Computed values

At the r2SCAN with spin–orbit coupling level, free carriers (electrons) in orthorhombic Ba4AsPO (#63) (remark: The undoped crystal's own electrons and holes change the coefficient by 10 μV/K or more up to 10¹⁸ per cm³ at 900 K, and the second set's often at heavier doping and lower temperature too. Those values hang on the gap, and on giving electrons and holes the same relaxation time. r2SCAN usually makes a gap too narrow. HSE06 gives these bands a gap of 1.19 eV) shows a Seebeck coefficient at 600 K and a carrier concentration of 1e+18 cm⁻³ of -447 μV/K, a Seebeck coefficient at 600 K and a carrier concentration of 1e+19 cm⁻³ of -254 μV/K and a Seebeck coefficient at 600 K and a carrier concentration of 1e+20 cm⁻³ of -97 μV/K. At the DFT-r2SCAN level, triclinic FeCo3 (#2) shows a B0 of 201 GPa. According to DFT-r2SCAN, Mg6HfS8 (Fm-3m) has an energy above the convex hull of 10 meV/atom, a cohesive energy of 4.38 eV/atom, a mass density of 3.40 g cm⁻³ and a ΔEf with SOC of -1.692 eV/atom. At the DFT-r2SCAN level, orthorhombic Nb2BeB (#38) shows a formation energy per atom of -0.57 eV/atom.